{"compound": "Sn4GeSi3", "space_group": "P1, no. 1", "system": "neutral vacant Sn site (next to 2 Si and 2 Sn), 32-atom simulation cell", "method": "r²SCAN", "mean outward shift of the defect site's first shell of neighbours [Å]": -0.634, "largest shift of a host atom [Å]": 2.175}
{"compound": "elpasolite Cs2NaLaBr6", "method": "r2SCAN+rVV10 shifted to the HSE06 gap", "onset of direct absorption at 10 per μm [eV]": 5.70, "direct absorption at 589 nm [per μm]": 0.00, "efficiency of an ideal solar cell 0.5 μm thick by direct absorption [%]": 0.0}
{"compound": "MgZn7O8", "space_group": "P3m1, no. 156", "method": "r²SCAN", "remark": "signs depend on the cell's orientation", "piezoelectric stress coefficient (e15) [C/m²]": -0.49, "piezoelectric stress coefficient (e22) [C/m²]": 0.01, "piezoelectric stress coefficient (e31) [C/m²]": -0.64, "piezoelectric stress coefficient (e33) [C/m²]": 1.31}
{"compound": "Bi2S6O21", "space_group": "P-1", "method": "r2SCAN shifted to the HSE06 gap", "refractive index at 589 nm (at 47° from c)": 1.74, "refractive index at 589 nm (at 40° from a)": 1.75, "refractive index at 589 nm (perpendicular to the ac plane)": 1.77}
{"compound": "monoclinic AlNbO4", "method": "r²SCAN", "highest polar longitudinal frequency [cm-1]": 1036}
{"compound": "I4/mcm W5Si3(100) on I-42d SiO2(001)", "method": "r2SCAN+rVV10", "shortest distance across [Å]": 2.16, "interface dipole [eV]": 0.15}
{"compound": "BaCO3", "space_group": "Pmmn, no. 59", "system": "interstitial Cu, at the chemical potential limit most favorable to the defect", "method": "r2SCAN with HSE06 band edges", "remark": "further charges may be stable", "formation energy with Fermi level in mid gap [eV]": 3.65}
{"compound": "Ir", "space_group": "R-3m, no. 166", "system": "(11-20)-oriented surface, 10.8 Å slab", "method": "GGA-PBEsol", "surface energy [J/m2]": 3.29}
{"compound": "LaNiPuO6", "space_group": "P-31c, no. 163", "method": "r2SCAN+U", "sizes of spin moments (with spin-orbit coupling, Ni) [μB]": 1.67, "sizes of spin moments (with spin-orbit coupling, Pu) [μB]": 1.15}
{"compound": "AlAs(001)–Y3Au2 interface", "method": "r²SCAN", "interface energy [J/m²]": -0.49}
{"compound": "KPuSn2Br8", "space_group": "P2/m, no. 10", "method": "r2SCAN+rVV10", "electron mass (at 2° from [101]) [m_e]": 4.3, "electron mass (at 4° from [10−1]) [m_e]": 28}
{"compound": "HfZr2", "space_group": "P6/mmm, no. 191", "system": "(0001)-plane biaxial strain: -1%", "method": "HSE03", "lowest optical phonon at the zone centre (negative if imaginary) [cm⁻¹]": 114.8}